{"formula": "Cu2SnBr6", "sg": "R-3", "case": "sheet, 1 layer", "xc": "HSE06+D3", "surface electron affinity [eV]": 4.96}
{"formula": "AlCo₇", "sg": "#225", "xc": "r²SCAN", "density [g/cm³]": 8.21}
{"formula": "Tb2Cu(SO4)2(TeO3)2", "sg": "P-1", "xc": "r2SCAN+U", "net moment without 4f moments [μB per formula unit]": 0.00}
{"formula": "C₁₀H₁₀CoN₁₂O₂", "sg": "#14", "xc": "r2SCAN+rVV10", "quadrupole coupling size (O) [MHz]": 7.57, "highest NQR line (O) [MHz]": 2.09}
{"formula": "CoPS", "sg": "#29", "xc": "r²SCAN", "shear modulus [GPa]": 138, "Young's modulus [GPa]": 321, "Poisson ratio": 0.16, "density [g/cm³]": 5.13, "hydrostatic bulk modulus [GPa]": 159, "universal anisotropy index": 0.21, "measured": "CoPS (pyrite-type derivative): density = 5.08 g/cm³ (298 K, tetragonal, X-ray density)"}
{"formula": "CaPd4Si4", "sg": "P42/nmc", "xc": "r²SCAN", "nearest neighbours (Si–Si) [Å]": 2.34, "nearest neighbours (Pd–Si) [Å]": 2.45, "nearest neighbours (Ca–Si) [Å]": 3.27}
{"formula": "MnIn₂TeO₈", "sg": "#65", "xc": "PET-OMat-S (machine-learned potential)", "remark": "without LO-TO splitting", "top optical phonon [cm-1]": 710}
{"formula": "Np₂KRb₃Te₆", "sg": "#12", "xc": "HSE06", "theoretical least direct gap [eV]": 1.04}
{"formula": "Bi₂S₃", "sg": "#166", "xc": "r2SCAN+rVV10", "density [g/cm³]": 6.52, "energy above competing phases [meV/atom]": 33, "cohesive energy [eV/atom]": 3.29, "measured": "Bi2S3 (Pnma): cohesive energy = 1393.7 kJ/mol (298 K, standard enthalpy of atomisation); Bi2S3 (bismuthinite, Pnma): density = 6.81 g/cm³ (calculated from cell, X-ray)"}
{"formula": "CaNF", "sg": "#164", "xc": "r²SCAN", "density [g/cm³]": 2.64, "energy above competing phases [meV/atom]": 155, "cohesive energy [eV/atom]": 4.87, "states at Fermi level [per eV per atom]": 0.59}
{"formula": "Sr₂Cr₀.₇₅Al₀.₂₅TaO₆", "sg": "#225", "case": "substitutionally disordered alloy", "xc": "HSE06", "remark": "The cell didn't keep the structure that is given, since the atoms of one kind of site moved 0.18 Å together, so its values are those of a distorted form", "theoretical band gap [eV]": 4.07}
{"formula": "AuCa₈Sb₅", "sg": "#82", "xc": "r2SCAN with spin–orbit coupling", "r2SCAN gap with the coupling [eV]": 0.56}
{"formula": "LiSi₂N₃", "sg": "#36", "case": "vacant Li site (VLi), growth conditions giving the lowest defect formation energy", "xc": "r2SCAN with HSE06 band edges", "remark": "further charges may be stable", "formation energy with Fermi level at valence band top (charge 0) [eV]": 2.42, "formation energy with Fermi level at valence band top (charge -1) [eV]": 3.74}
{"formula": "Pb₂AgLiBr₆", "sg": "#146", "xc": "r2SCAN+rVV10", "mean electron mass [m_e]": 1.50}
{"formula": "Ga₂Ti₆C", "sg": "#123", "xc": "PBEsol+DMFT at 600 K with a fixed double counting", "magnetic ions' share of the states at the poorer edge of the gap by DMFT, taken as 0 if there is no gap or a wide band sets it [%]": 0.00}
{"formula": "TiRh3", "sg": "Pm-3m", "xc": "r²SCAN", "lattice constant a [Å]": 3.825, "measured": "a = 3.845 Å (annealed at 600 to 900 C)"}
{"formula": "VO₁₂S₃", "sg": "#2", "case": "(01-1) slab, O termination above 2 O, S, O, VO, O, O, O and S, from the bulk band edges", "xc": "HSE06", "surface ionization energy [eV]": 10.08}
{"formula": "CoP₃", "sg": "#204", "xc": "r²SCAN", "bulk modulus [GPa]": 158, "measured": "bulk modulus = 152 GPa (skutterudite)"}
{"formula": "Zn₂RuSc", "sg": "#139", "xc": "r²SCAN", "resistivity from phonons at 300 K (in the basal plane) [μΩ cm]": 13.86, "resistivity from phonons at 300 K (along c) [μΩ cm]": 19.47, "electron-phonon coupling constant λ": 0.313, "electrons' mean free path at 300 K [nm]": 8.803}
{"formula": "PdNiSe₂", "sg": "#2", "xc": "HSE06", "theoretical least direct gap [eV]": 0.71}
{"formula": "Hf4N3", "sg": "R-3m", "case": "(10-17) surface", "xc": "r²SCAN", "surface energy [J/m2]": 1.78}
{"formula": "TaK₅O₄Cl₂", "sg": "#38", "xc": "HSE06", "theoretical least direct gap [eV]": 5.31, "theoretical band gap with spin-orbit coupling [eV]": 5.27, "theoretical least direct gap with spin-orbit coupling [eV]": 5.31}
{"formula": "C12H18CdN10O10P2", "sg": "P-1", "xc": "r2SCAN+rVV10 shifted to the HSE06 gap", "refractive index at long wavelengths": 1.73, "electronic permittivity": 2.98, "refractive index at 589 nm": 1.77, "birefringence at long wavelengths": 0.369, "birefringence at 589 nm": 0.423, "Abbe number": 23}
{"formula": "FeCoNa₂O₆", "sg": "#12", "xc": "r²SCAN", "energy of formation [eV/atom]": -1.30}
{"formula": "MoAl3", "sg": "Fmmm", "xc": "HSE06", "theoretical band gap [eV]": 0.00, "measured": "MoAl3 (phase not stated): band gap = 0 eV (metallic, no gap)"}
{"formula": "Fe₃MnTi₄", "sg": "#123", "xc": "r²SCAN", "hydrostatic bulk modulus [GPa]": 168}
{"formula": "Ca₃SbI₃", "sg": "#214", "xc": "r2SCAN+rVV10", "work of adhesion to Ag(001) by r2SCAN+rVV10 [J/m²]": 0.75, "energy of the interface with Ag(001) by r2SCAN+rVV10 [J/m²]": 0.88, "wetting ratio with Ag(001) by r2SCAN+rVV10": 0.30}
{"formula": "Al₈GaInAs₄P₆", "sg": "#6", "case": "(001) biaxial strain, ε = +0.75%", "xc": "HSE06", "volume [Å³/atom]": 22.1}
{"formula": "AlGaCo₂", "sg": "#123", "case": "(001) slab, half a plane of GaAl termination above 2 Co", "xc": "r²SCAN", "moment within spheres of topmost atoms (Co) [μB]": 1.16}
{"formula": "ErOs2Si2", "sg": "I4/mmm", "xc": "r²SCAN", "resistivity times mean free path along worst axis [×10⁻¹⁶ Ω m²]": 13.7}
{"formula": "ScNiRhSi2", "sg": "I-4m2", "xc": "r²SCAN", "plasma frequency [eV]": 3.87, "rms Fermi velocity [×10⁵ m/s]": 3.88, "resistivity times mean free path [×10⁻¹⁶ Ω m²]": 15.5, "lowest plasma frequency [eV]": 3.12, "highest plasma frequency [eV]": 5.04, "resistivity times mean free path along best axis [×10⁻¹⁶ Ω m²]": 9.91}
{"formula": "W3MoTe4Se4", "sg": "P3m1", "xc": "r2SCAN+rVV10 and r2SCAN", "largest longitudinal e [C/m²]": 0.05, "largest longitudinal d [pC/N]": 0.4, "largest shear d [pC/N]": 0.8, "size of hydrostatic d [pC/N]": 0.1, "largest longitudinal g [mV m/N]": 2.4, "largest thickness coupling k2 [%]": 0.0}